Mg2Ni5GeB2 [P4/mbm, No. 127] / r2SCAN / unit cell volume (Z = 2) 218.2 Å³
La17ScZn17GeSi18 [Pmm2, No. 25] / r2SCAN / unit cell volume (Z = 1) 1204 Å³
GaO [P63/mmc] / rev-vdW-DF2 / cell volume V (8 atoms) 105.4 Å³
Mn2CoNiAs2 [R3m, No. 160] / r2SCAN / cell volume (hexagonal axes, Z = 3) 259.7 Å³ / volume per atom 14.43 Å³
In2NiSn [P4/mmm, No. 123] / PET-OMat-S (machine-learned potential) / unit cell volume 85.35 Å³ / number of atoms in the cell 4 / volume per atom 21.34 Å³
SrIn2Se4 [Cccm] / vdW-DF-cx / unit cell volume 824.0 Å³ / number of formula units Z 4 / volume per atom 29.43 Å³
MoZn3 [Pm-3m] / PET-OMat-S (machine-learned potential) / cell volume 57.83 Å³ / number of atoms in the cell 4 / volume per atom 14.46 Å³
orthorhombic perovskite barium metatitanate / SCAN / unit-cell volume (Z = 2) 129.1 Å³
NaB15 [Imma, No. 74] / revPBE+D3 / unit cell volume 490.2 Å³ / number of formula units Z 4
Ni3IrO5 [Pca21] / r2SCAN+U / volume of the unit cell 703.4 Å³ / number of formula units Z 8 / volume per atom 9.770 Å³
ZrCuIn [P63mc, No. 186] / r2SCAN / unit cell volume (Z = 2) 114.1 Å³
Fe2CuBe3 [P63/mmc, No. 194] / r2SCAN / cell volume V 113.8 Å³ / number of atoms in the cell 12
SiGe [Cm, No. 8] / GFN1-xTB (tight binding) / unit cell volume 369.5 Å³ / number of formula units Z 8
IrC6N6H3 [P-31m, No. 162] / HSE06 / unit cell volume 222.4 Å³ / number of atoms in the cell 16
Tb5Mn15B4 [P4/mmm, No. 123] / PBE / cell volume 349.2 Å³ / number of formula units Z 1
SnCl3 [P-31m, No. 162] / PBE+D3(BJ) / volume of the unit cell (Z = 2) 221.7 Å³
ThRu3Be2 [P6/mmm, No. 191] / PBEsol / conventional cell volume (6 atoms) 86.94 Å³
Mn3Cu3As2P [P-62m, No. 189] / r2SCAN / unit cell volume 131.3 Å³ / number of atoms in the cell 9
BaAcSiO3N [Pnma, No. 62] / r2SCAN / conventional cell volume 432.9 Å³ / number of formula units Z 4
BaNiN [P42/mmc, No. 131] / r2SCAN / unit cell volume (Z = 2) 111.3 Å³ / volume per atom 18.55 Å³
Ni2CrS4 [Imma] / r2SCAN / unit-cell volume (28 atoms) 447.2 Å³
Al2Ga3N3O3 [Pmm2] / r2SCAN / cell volume V (Z = 1) 130.8 Å³ / volume per atom 11.89 Å³
MnNiP [P-62m, No. 189] / PET-OMat-S (machine-learned potential) / unit cell volume (Z = 3) 101.9 Å³
Ba3GeO5 [I4/mcm, No. 140] / SevenNet-0 (machine-learned potential) / unit cell volume (Z = 4) 649.9 Å³ / volume per atom 18.05 Å³
Au2Cu2SnSb [I4mm, No. 107] / r2SCAN / unit cell volume 221.4 Å³ / number of formula units Z 2
Be2F3I [Cm, No. 8] / LDA / unit cell volume (Z = 2) 208.5 Å³
Mg2CdSc6Ga3 [Cmmm, No. 65] / r2SCAN / volume of the conventional unit cell 491.0 Å³ / number of formula units Z 2 / volume per atom 20.46 Å³
TiTa4Mo [C2/m, No. 12] / HSE06 / conventional cell volume (12 atoms) 209.5 Å³
Pt2Cu [Cmcm, No. 63] / r2SCAN+SOC / conventional cell volume (Z = 4) 169.7 Å³
Rb2PdC2 [P-3m1, No. 164] / PBEsol / conventional cell volume 128.7 Å³ / number of formula units Z 1
BaZrAl8 [C2/m, No. 12] / PET-OMat-S (machine-learned potential) / unit-cell volume 419.3 Å³ / number of atoms in the cell 20
Nb3V2Mn7 [R3m] / r2SCAN / unit-cell volume (hexagonal axes, Z = 3) 504.7 Å³